[r²SCAN] Sr3Y3Cu4Si2 [P3m1]: cell volume V = 327.8 Å³, number of atoms in the cell = 12
[SevenNet-0+D3(BJ) (machine-learned potential)] monoclinic Ga2O3: unit cell volume (20 atoms) = 215.1 Å³